DFT results

According to DFT-r2SCAN, CsNdNb2O7 (Pmc21) has a stiffness matrix element C11 of 89.6 GPa, a stiffness matrix element C12 of 47.4 GPa, a stiffness matrix element C13 of 42.6 GPa, a stiffness matrix element C22 of 168 GPa, a stiffness matrix element C23 of 56.8 GPa and a stiffness matrix element C33 of 155 GPa.
At the DFT-PBEsol level, Lu3AlO6 (Cmc21) (+1.2% (100) biaxial strain) shows a volume per atom of 12.4 Å³ per atom.
According to DFT-r2SCAN, Sc2CoB6 (Pbam) has a density of states at the Fermi level of 0.24 per eV per atom.
According to DFT-r2SCAN, La2Ni4Ga5 (Fmmm) has a calculated bandgap of 0.00 eV.
According to DFT-HSE06, K2Pu2SnS6 (C2/m) has a calculated E_g^dir of 1.44 eV.
According to r2SCAN+rVV10, C15H12Cl2N2O2 (P-1) has a m_e* (4° from [111]) of 15 m_0 and a conduction-band effective mass 17° off the ac-plane normal of 41 m_0.
According to HSE06 + spin-orbit coupling, electrons in MgSb4Se7 (C2/m) has a peak thermoelectric power factor per relaxation time at 300 K for a thermopower magnitude of 100 μV/K or more of 2.7 ×10¹⁰ W/(m K² s) and a peak thermoelectric power factor per relaxation time at 600 K for a thermopower magnitude of 100 μV/K or more of 7.3 ×10¹⁰ W/(m K² s).
According to DFT-r2SCAN, RbHgPd2F8 (P-1) has a convex hull distance ΔE_hull of 82 meV/atom, a cohesive energy per atom of 3.10 eV per atom, a density ρ of 5.44 g/cm³ and a formation energy with SOC of -1.726 eV per atom.
According to DFT-PBEsol, TiAgZn2 (Fm-3m) has a lowest q = 0 optical phonon frequency ν_opt (minus sign if imaginary) of 150.3 cm^-1.
At the DFT-r2SCAN level, BaFeN2 (Cmce) shows a convex hull distance ΔE_hull of 0.0 meV/atom, a cohesive energy per atom of 4.65 eV per atom and a density ρ of 5.81 g/cm³.
According to DFT-r2SCAN, Fe6IrPt (P4/mmm) has a Fe–Ir nearest-neighbor distance of 2.54 angstrom, a minimum Fe–Fe interatomic distance of 2.56 angstrom and a Fe–Pt nearest-neighbor distance of 2.57 angstrom.
According to DFT-r2SCAN, SrTiSi2O7 (Cmcm) has an rms vibrational amplitude of Si in the a direction at 298 K of 0.066 angstrom, an rms vibrational amplitude of Si in the b direction at 298 K of 0.074 angstrom, a Si c-axis RMS displacement at 298 K of 0.062 angstrom, an rms vibrational amplitude of O in the a direction at 298 K of 0.097 angstrom, an rms vibrational amplitude of O in the b direction at 298 K of 0.096 angstrom and an O c-axis RMS displacement at 298 K of 0.099 angstrom.
According to DFT-r2SCAN, DyRu2Si2 (I4/mmm) has a density of states at the Fermi level of 0.42 per eV per atom.
According to DFT-PBEsol, HfTaWSn (Cmcm) has a volume per atom of 18.9 Å³ per atom.
At the r2SCAN + spin-orbit coupling level, mercurous tungstate (C2/c) shows a valence-band spin splitting of 0.00 meV, a linear-in-k valence-band spin-splitting parameter of 0.00 eV Å, a SOC-induced conduction-band spin splitting of 0.00 meV and a conduction-band spin-splitting constant α of 0.00 eV Å.
According to DFT-r2SCAN, BaAgInF6 (P312) has a ratio of bulk to shear moduli (K/G) of 4.39, a longitudinal acoustic velocity of 3.71 km s⁻¹, a v_t of 1.55 km s⁻¹, an average sound velocity of 1.76 km s⁻¹, a Debye temp. of 198 K and a minimum lattice contribution to the thermal conductivity of 0.54 W/mK.